First-principles data

compound & space group & theory & conventional cell volume [Å³] & number of atoms in the cell & volume per atom [Å³] \\
\hline
In$_2$La$_4$O & No. 139 & SevenNet-0 (machine-learned potential) & 424.8 & 14 & 30.34 \\